Computed values

Th2Zn17 in R-3m
functional: DFT (r2SCAN)
bulk modulus K: 102 GPa

CCo2Ge2Sc2 in C2/m
functional: DFT (r2SCAN)
Sc 3d electron count per atom (filled states): 1.9
occupied Sc 3d band center relative to the Fermi level: -2.51 eV
Co 3d electron count per atom (filled states): 7.8
occupied Co 3d band center relative to the Fermi level: -2.50 eV
Ge 4s electron count per atom (filled states): 1.4
occupied Ge 4s band center relative to the Fermi level: -9.47 eV

C4H6CdClN2O4P in P-1
functional: r²SCAN and r²SCAN+rVV10
highest polar longitudinal optical phonon frequency: 3497 cm⁻¹

Na2Se4SnZn in I-42m, P = 1 GPa
functional: WC
average electron effective mass: 0.42 mₑ